[HSE06] PdLaSb2 (P4/nmm): density of states N(E) averaged over approximately E_F ± 0.4 eV = 0.459 states/eV per atom
[LDA (VWN)] RuFeK2O6 (Fm-3m), superlattice, 1/1 stacking: density of states N(E) averaged over approximately E_F ± 0.4 eV = 0.516 states/eV per atom, degree of spin polarisation around E_F = 12.56 %, maximum site-projected spin moment = 3.318 μ_B
[PBEsol] Al4CoSc3 (Im-3m): density of states N(E) averaged over approximately E_F ± 0.4 eV = 0.928 states/eV per atom, degree of spin polarisation around E_F = -30.16 %, frequency of the highest optical mode at Γ in the computed cell = 377.5 cm⁻¹, maximum site-projected spin moment = 1.066 μ_B
[r²SCAN] SnCo2Fe8Si (I4/mmm): density of states N(E) averaged over approximately E_F ± 0.4 eV = 0.600 states/eV per atom, degree of spin polarisation around E_F = -46.21 %, maximum site-projected spin moment = 2.979 μ_B